Simulation summary

formula & symmetry & method & result \\
\hline
CdTi₄SiC₂ & P6̄m2 & r²SCAN+SOC & volume of the unit cell (Z = 1) 111.0 Å³ \\
ZrCuKTeSe₂ & P2₁/m & DFT-r2SCAN & volume of the unit cell (12 atoms) 320.6 Å³ \\
Hf(HPO₄)₂·H₂O & P2₁/c & r²SCAN+rVV10 & volume of the unit cell 678.4 Å³; number of atoms in the cell 64; volume per atom 10.60 Å³ \\
FePd5H & P3 & DFT-r2SCAN & volume of the unit cell 91.63 Å³; number of atoms in the cell 7 \\
SnBa₂I₆ & P31m & r²SCAN+rVV10 & volume of the unit cell 354.1 Å³; number of atoms in the cell 9 \\
scandium oxide & Pbcn & MACE-MPA-0 (machine-learned potential) & volume of the unit cell (Z = 4) 230.1 Å³ \\
dihafnium nitride & P3̄m1 & HSE12s & volume of the unit cell 46.69 Å³; number of formula units Z 1 \\
HfTa₂Si₃C₆ & P3m1 & DFT-HSE06 & volume of the unit cell (Z = 1) 149.7 Å³; volume per atom 12.47 Å³ \\
Pb3Se2Te & Immm & revTPSS & volume of the unit cell 368.6 Å³; number of atoms in the cell 12; volume per atom 30.72 Å³ \\
ScLi₃P₂ & P3̄m1 & DFT-r2SCAN & volume of the unit cell (6 atoms) 87.96 Å³; volume per atom 14.66 Å³ \\
FGT & P6₃/mmc & rVV10 & volume of the unit cell (Z = 2) 238.9 Å³ \\
PbMg₂Se₃ & C2/m & DFT-HSE06 & volume of the unit cell (12 atoms) 279.9 Å³ \\
Pt₉Ti₂Mg & P4/mmm & EAM (force field) & volume of the unit cell (12 atoms) 186.6 Å³ \\
LaBaSi₂ & Cmcm & PET-MAD-S 1.6 (machine-learned potential) & volume of the unit cell (Z = 4) 465.7 Å³ \\
V3Al & P4/mmm & DFT-PBEsol & volume of the unit cell 54.10 Å³; number of atoms in the cell 4 \\
AlSc₃O₆ & Cmc2₁ & DFT-r2SCAN & volume of the unit cell 434.8 Å³; number of formula units Z 4 \\
GaAl2P3 & P3m1 & r²SCAN+rVV10 & volume of the unit cell (6 atoms) 121.7 Å³ \\
Ge₇C & Amm2 & HSE12 & volume of the unit cell 317.2 Å³; number of atoms in the cell 16; volume per atom 19.82 Å³ \\
CoNi2Al2 & Imm2 & DFT-PBEsol & volume of the unit cell 116.4 Å³; number of formula units Z 2; volume per atom 11.64 Å³ \\
CuCoLaLi & C2 & DFT-PBEsol & volume of the unit cell (Z = 2) 144.5 Å³ \\
C6H12O2N2 & P-1 & r²SCAN+rVV10 & volume of the unit cell 165.4 Å³; number of atoms in the cell 22 \\
Pt₅MgGe & P4/mmm & DFT-r2SCAN & volume of the unit cell (Z = 1) 110.9 Å³ \\
Pd3AgCuIn & P3m1 & DFT-PBE & volume of the unit cell 95.99 Å³; number of formula units Z 1 \\
indium bismuthide & Immm & MACE-MPA-0 (machine-learned potential) & volume of the unit cell (4 atoms) 122.4 Å³ \\